Simulation summary

Crystal, Symmetry, System, Functional, Binding energy shift ΔE_B [eV], Core-level shift in the initial-state approximation [eV], Screening contribution to the core-level shift [eV]
TaK3F8, P6_3mc, "F 1s core level, reference: LiF, in space group 225", DFT-r2SCAN, 1.61, 2.35, -0.74